Simulation summary

PTe$_3$Y$_4$ in Pm-3m by optB88-vdW -> unit cell volume 222.1 Å³, number of formula units Z 1, volume per atom 27.76 Å³
TlSe-type In$_{0.5}$Ga$_{0.5}$Te by vdW-DF3-opt1 -> unit cell volume (16 atoms) 465.5 Å³, volume per atom 29.09 Å³
Mn2Fe3Pt2Ni in Pmm2 by GGA-PBEsol (remark: not the ground state; doubtful: it relaxed to a cell whose proportions differ from the given one's by over 8%) -> unit cell volume (8 atoms) 100.0 Å³
NaFe2Cl8 in C2/m by r2SCAN+U+rVV10 -> unit cell volume (Z = 2) 624.8 Å³
Fe13Si3 in Pm-3m by r²SCAN -> unit cell volume (Z = 1) 181.0 Å³, volume per atom 11.31 Å³
RuIr2 in Cmcm by GGA-PBEsol -> unit cell volume 165.9 Å³, number of atoms in the cell 12, volume per atom 13.82 Å³
CdSTe$_2$Zn$_2$ in P3m1 by GGA-PBEsol -> unit cell volume (Z = 1) 160.6 Å³
ClO$_2$STl in P2$_1$ by HSE -> unit cell volume 272.8 Å³, number of formula units Z 2
Ti17Ir18Sn in P4/mmm by r²SCAN -> unit cell volume (36 atoms) 539.3 Å³, volume per atom 14.98 Å³
InSbS2Se in P21/m by HSE06+D3(BJ) -> unit cell volume 244.8 Å³, number of atoms in the cell 10
AlInN2 in C2/m by SevenNet-0 (machine-learned potential) -> unit cell volume 267.6 Å³, number of formula units Z 6
Al$_3$Ba in Cmcm by r²SCAN -> unit cell volume 420.0 Å³, number of formula units Z 4
NaCl-type AgF by r²SCAN -> unit cell volume 119.2 Å³, number of atoms in the cell 8
LiCuO2 in Cmcm by r2SCAN+U -> unit cell volume 149.9 Å³, number of atoms in the cell 16
F$_2$KTl in R-3m by GGA-PBEsol -> unit cell volume (hexagonal axes) 236.7 Å³, number of atoms in the cell 12
ordered ZnTe$_{0.25}$Se$_{0.75}$ in I-42m by r2SCAN+rVV10 -> unit cell volume 380.3 Å³, number of atoms in the cell 16
La3In in Pmmn by r²SCAN -> unit cell volume (Z = 2) 261.0 Å³, volume per atom 32.62 Å³
PbSe$_5$Sn$_4$ in R-3m by r²SCAN -> unit cell volume (hexagonal axes) 830.6 Å³, number of formula units Z 3
AuBaSi in P2$_1$3 by r²SCAN -> unit cell volume 317.9 Å³, number of atoms in the cell 12
LaBiFe2O6 in P4/mmm by MACE-MPA-0 (machine-learned potential) -> unit cell volume 123.0 Å³, number of atoms in the cell 10
Be26GeS27 in F-43m by r²SCAN -> unit cell volume (Z = 4) 3214 Å³, volume per atom 14.88 Å³
AsMgZr$_3$ in Pm-3m by GGA-PBEsol -> unit cell volume 124.3 Å³, number of atoms in the cell 5
ilmenite-type Cl$_3$MgNa by r2SCAN+rVV10 -> unit cell volume (hexagonal axes) 669.0 Å³, number of formula units Z 6, volume per atom 22.30 Å³
KRhSe2 in R-3m by PET-MAD-S 1.6 (machine-learned potential) -> unit cell volume (hexagonal axes) 273.0 Å³, number of atoms in the cell 12
F$_2$Fe$_3$O$_4$ in C2/m by r2SCAN+U -> unit cell volume (Z = 4) 382.3 Å³
AgCaSb in P-6m2 by GGA-PBEsol -> unit cell volume 224.2 Å³, number of formula units Z 3
Ba$_3$Sn$_2$Te$_2$ in R-3m by vdW-DF3-opt2 -> unit cell volume (hexagonal axes) 820.0 Å³, number of formula units Z 3
Heusler InMgNi$_2$ by GGA-PBE -> unit cell volume 237.4 Å³, number of formula units Z 4, volume per atom 14.84 Å³
B$_4$Mn$_3$Mo in Pm by r²SCAN -> unit cell volume (8 atoms) 72.48 Å³
AsPS$_3$ in Ima2 by r2SCAN+rVV10 -> unit cell volume (20 atoms) 543.4 Å³, volume per atom 27.17 Å³
Br$_8$SnTl$_6$ in R-3 by r2SCAN+rVV10 -> unit cell volume (hexagonal axes, Z = 3) 1567 Å³
Al$_4$Ir in R-3m by HSE -> unit cell volume (hexagonal axes) 230.2 Å³, number of formula units Z 3